{"compound": "HfZrSe6", "space_group": "P-1", "method": "LDA", "remark": "doubtful: it includes the strain energy of another functional's geometry", "energy of mixing from HfSe3 and ZrSe3 in the P21/m structure [meV/atom]": 0.038}